Benchmark for Ca4YO(BO3)3 (Cm)

### Lattice thermal conductivity at 300 K
| source | value | notes |
|---|---|---|
| expt. | 2.6 W/(m K) | thermal conductivity, single crystal, along X, 293 K, along dielectric axis X |
| Boltzmann equation in r2SCAN | 1.83 W/(m K) | calculated |
| Boltzmann equation in the hybrid HSE06, by the Boltzmann equation in HSE06 | 1.85 W/(m K) | calculated |
| Boltzmann equation in the hybrid HSE06 | 1.79 W/(m K) | calculated |

### Density
| source | value | notes |
|---|---|---|
| expt. | 3.269 g/cm³ | - |
| expt. | 3.31 g/cm³ | single crystal |
| r2SCAN+rVV10 | 3.33 g/cm³ | calculated |
| HSE06 | 3.28 g/cm³ | calculated |
| r2SCAN | 3.29 g/cm³ | calculated |

### Static dielectric constant
| source | value | notes |
|---|---|---|
| expt. | 12 | single crystal, 298 K, 22 component |
| r2SCAN | 10.2 | calculated |